Computed values

chalcopyrite CuBS2
functional: r²SCAN
temperature coefficient of the conduction band edge at room temperature (fixed lattice): -0.19 meV/K
zero-point renormalization of the conduction band minimum at fixed lattice parameters: -75 meV
phonon-induced CBM shift at room temperature in a fixed cell: -108 meV

MgSO4 (Cmcm)
functional: r²SCAN
temperature coefficient of the conduction band edge at room temperature (fixed lattice): -0.46 meV/K
zero-point renormalization of the conduction band minimum at fixed lattice parameters: -329 meV
phonon-induced CBM shift at room temperature in a fixed cell: -400 meV

Ho(OH)2Cl (P2_1/m)
functional: r²SCAN
temperature coefficient of the conduction band edge at room temperature (fixed lattice): -0.24 meV/K
zero-point renormalization of the conduction band minimum at fixed lattice parameters: -165 meV
phonon-induced CBM shift at room temperature in a fixed cell: -204 meV

BiInSe2 (R3m)
functional: r²SCAN
temperature coefficient of the conduction band edge at room temperature (fixed lattice): -0.28 meV/K
zero-point renormalization of the conduction band minimum at fixed lattice parameters: -24 meV
phonon-induced CBM shift at room temperature in a fixed cell: -95 meV